Calculated properties

Pb2SrO2Cl2 (No. 12) by r²SCAN+rVV10 => computed bandgap in the monolayer limit 3.50 eV, computed E_g,dir (monolayer) 3.55 eV, computed monolayer band gap with spin-orbit coupling 3.32 eV